Compound & Space group & Functional & Result & experiment \\
\hline
Ca2UH8 & Immm & r2SCAN shifted to the HSE06 gap & refractive index at 589 nm for light polarized along a 2.51; b-axis refractive index at 589 nm 2.32; refractive index for 589 nm light polarised parallel to the c-axis 2.27 & - \\
ordered KTa$_{0.5}$Nb$_{0.5}$O$_{3}$ & No. 99 & r2SCAN shifted to the HSE06 gap & ordinary refractive index at 589 nm 2.24; refractive index for 589 nm light polarised parallel to the c-axis 2.17 & KTa0.5Nb0.5O3 (alloy): refractive index 2.275 (film, at 488 nm); KTa0.5Nb0.5O3 (alloy, tetragonal perovskite, P4mm): refractive index 2.258 (at 632.8 nm, in the basal plane, 298 K, epitaxial film on (001) MgO, prism coupling) \\
Cu2HgS & I-42d & r2SCAN shifted to the HSE06 gap & ordinary refractive index at 589 nm 3.97; refractive index for 589 nm light polarised parallel to the c-axis 4.24 & - \\
K3Bi3ZrS8 & R-3m & r2SCAN+rVV10 shifted to the HSE06 gap & ordinary refractive index at 589 nm 3.17; refractive index for 589 nm light polarised parallel to the c-axis 2.55 & - \\
Sr$_{2}$SnO$_{4}$ & No. 138 & r2SCAN shifted to the HSE06 gap & ordinary refractive index at 589 nm 1.88; refractive index for 589 nm light polarised parallel to the c-axis 1.90 & - \\